crystal	symmetry	functional	remark	result
IrK2O2	No. 139	r²SCAN	-	unit-cell volume (10 atoms) 200.8 Å³; volume per atom 20.08 Å³
In4Ni2MgCa	No. 38	GGA-PBEsol	-	unit cell volume 316.1 Å³; number of formula units Z 2; volume per atom 19.76 Å³
SnInLaCa3Ge4	No. 6	r²SCAN	-	unit cell volume 248.7 Å³; number of atoms in the cell 10
diindium pentatelluride (In2Te5)	No. 12	r²SCAN+D3(BJ)	-	cell volume V 487.3 Å³; number of atoms in the cell 14
NiBeMg5O8	No. 71	PET-MAD-S 1.6 (machine-learned potential)	-	volume of the unit cell 275.3 Å³; number of formula units Z 2
Cu2HgRuSe4	I-42m	r²SCAN+rVV10	-	unit cell volume (16 atoms) 356.2 Å³; volume per atom 22.26 Å³
FeCo5	P-3m1	GGA-PBE	-	volume of the conventional unit cell (Z = 1) 66.13 Å³; volume per atom 11.02 Å³
Ga2In2BAs5	No. 119	GFN1-xTB (tight binding)	-	unit cell volume (20 atoms) 447.6 Å³; volume per atom 22.38 Å³
Ga2LaBO6	No. 155	MACE-MPA-0 (machine-learned potential)	-	volume of the conventional unit cell (hexagonal axes) 335.0 Å³; number of formula units Z 3
NH4VHCl2	No. 11	r²SCAN+rVV10	-	conventional cell volume 212.6 Å³; number of formula units Z 2
HfCu2MgTe4	No. 121	PBE0	-	unit cell volume (16 atoms) 485.1 Å³; volume per atom 30.32 Å³
nisbite (nickel diantimonide)	-	GGA-PBEsol	-	unit cell volume 129.1 Å³; number of atoms in the cell 6; volume per atom 21.52 Å³
LiBTiO4	No. 82	r²SCAN	-	unit cell volume (14 atoms) 150.5 Å³
chalcopyrite silver gallium ditelluride	-	GGA-PBEsol	-	cell volume V (Z = 4) 477.3 Å³
β-NaFeO2-type zinc germanium dinitride	-	PET-MAD-S 1.6+D3(BJ) (machine-learned potential)	-	volume of the conventional unit cell 179.7 Å³; number of atoms in the cell 16
K3CmSi2O7	No. 194	r²SCAN	-	volume of the conventional unit cell 427.7 Å³; number of atoms in the cell 26; volume per atom 16.45 Å³
NbTiSb	No. 139	HSE	-	cell volume (Z = 4) 230.2 Å³; volume per atom 19.19 Å³
FeLiNO4	No. 62	LDA	not the ground state	unit cell volume (28 atoms) 242.8 Å³
InGaPSb	P3m1	r²SCAN	-	conventional cell volume 109.6 Å³; number of atoms in the cell 4
ZnMgLi4O4	No. 164	r²SCAN	-	unit cell volume 85.10 Å³; number of formula units Z 1
Cu2Sr3BaSi4O14	No. 8	GGA-PBEsol	-	cell volume 675.0 Å³; number of atoms in the cell 48
AlAu2	No. 194	EAM (force field)	-	cell volume 104.4 Å³; number of formula units Z 2; volume per atom 17.40 Å³
Cu2AlBSe4	I-4	PBEsol+D3	-	unit cell volume (16 atoms) 296.0 Å³; volume per atom 18.50 Å³
B1 scandium monosulphide	-	r²SCAN	-	unit cell volume 141.6 Å³; number of formula units Z 4